{"compound": "Zr5Rh", "space_group": "P4/mmm", "method": "r²SCAN", "electrons per atom (filled shells, Zr 4d)": 3.1, "band centre from the Fermi level (filled shells, Zr 4d) [eV]": -1.54, "electrons per atom (filled shells, Rh 4d)": 8.3, "band centre from the Fermi level (filled shells, Rh 4d) [eV]": -3.06}
{"compound": "spinel Tm2MgSe4", "method": "r²SCAN", "band edge's slope at 300 K (valence edge at a fixed lattice) [meV/K]": 0.27, "band edge's zero point shift (valence edge at a fixed lattice) [meV]": 62, "band edge's shift at 300 K (valence edge at a fixed lattice) [meV]": 118}
{"compound": "BaNiN", "space_group": "Pnma", "method": "r²SCAN", "shear modulus [GPa]": 27, "Young's modulus [GPa]": 70}
{"compound": "NbBi2", "space_group": "C2/m", "method": "r2SCAN+rVV10", "states at the Fermi level per eV per atom of its element (Nb 4d)": 0.38, "states at the Fermi level per eV per atom of its element (Bi 6s)": 0.008, "states at the Fermi level per eV per atom of its element (Bi 6p)": 0.071}
{"compound": "MgPb6S7", "space_group": "#2", "method": "r²SCAN", "theoretical widest gap near the Fermi level [eV]": 1.042, "theoretical gap between filled and empty levels [eV]": 1.042}
{"compound": "MnAlSi", "space_group": "#129", "system": "double counting: fixed, bands: pbesol, kelvin: 600", "method": "PBEsol+DMFT at 600 K with a fixed double counting", "magnetic ions' share of the states at the poorer edge of the gap by DMFT, taken as 0 if there is no gap or a wide band sets it [%]": 0.00}
{"compound": "Ag2SiSe3", "space_group": "#36", "method": "r2SCAN+rVV10", "non-polar reference's energy above the crystal [meV/atom]": 137}
{"compound": "Re2Co21B6", "space_group": "Fm-3m", "method": "r²SCAN", "permittivity at 633 nm (ε1)": -1.4, "permittivity at 633 nm (ε2)": 31}
{"compound": "VWIrCu", "space_group": "#47", "method": "HSE06", "lowest optical phonon at the zone centre (negative if imaginary) [cm⁻¹]": 115.8}
{"compound": "C9H21ClF3N3Si", "space_group": "#161", "method": "HSE06", "theoretical band gap [eV]": 6.7}
{"compound": "CuInSiSe4", "space_group": "#82", "method": "r2SCAN+rVV10", "distance to the next valence band [eV]": 0.00}
{"compound": "Ti3InAl2", "space_group": "P4/mmm", "method": "r²SCAN", "plasma frequency [eV]": 4.21, "rms Fermi velocity [×10⁵ m/s]": 4.01, "resistivity times mean free path [×10⁻¹⁶ Ω m²]": 11.6, "lowest plasma frequency [eV]": 2.32, "highest plasma frequency [eV]": 4.89, "resistivity times mean free path along best axis [×10⁻¹⁶ Ω m²]": 8.61}
{"compound": "AuAgCu2", "space_group": "#123", "method": "EAM (force field)", "lowest optical phonon at the zone centre (negative if imaginary) [cm⁻¹]": 91.25}
{"compound": "FeB2O4", "space_group": "P-1", "system": "(010) surface, ending in O over B", "method": "r2SCAN+U", "theoretical gap at face [eV]": 3.10}
{"compound": "SrCaMgTeO6", "space_group": "#8", "method": "DD-RSH-CAM", "theoretical band gap [eV]": 6.6}
{"compound": "LiLa2SbO6", "space_group": "#14", "method": "r2SCAN with spin–orbit coupling", "valence spin splitting [meV]": 0.00, "valence spin splitting coefficient α [eV Å]": 0.00, "conduction spin splitting [meV]": 0.00, "conduction spin splitting coefficient α [eV Å]": 0.00}